DFT results

At the DFT-r2SCAN level, monoclinic Hf1 Hg1 S6 Sc2 (#12) shows a unit cell volume of 504.2 Å³ and a number of formula units Z of 2.

According to HISS, Co2Ge2Si (P-3m1) has a unit cell volume (5 atoms) of 61.51 Å³.

At the DFT-r2SCAN level, monoclinic Fe1 Rb1 S2 (#5) shows a unit-cell volume (Z = 8) of 835.2 Å³.

At the DFT (LDA) level, ScGa2Al3 (P-4m2) shows a cell volume V (Z = 1) of 104.1 Å³.

At the DFT-PBEsol level, NbCd3 (Pm-3m) shows a cell volume V (4 atoms) of 75.45 Å³ and a volume per atom of 18.86 Å³.

At the DFT-r2SCAN level, orthorhombic Ba2 O5 Sc2 (#57) shows a unit cell volume (72 atoms) of 1174 Å³.

At the DFT-r2SCAN level, monoclinic Be1 Cd4 Te6 Zn1 (#8) shows a cell volume V of 758.5 Å³ and a number of atoms in the cell of 24.

At the DFT-PBEsol level, orthorhombic Hf1 Mo1 Si4 (#67) shows a unit cell volume (24 atoms) of 348.7 Å³ and a volume per atom of 14.53 Å³.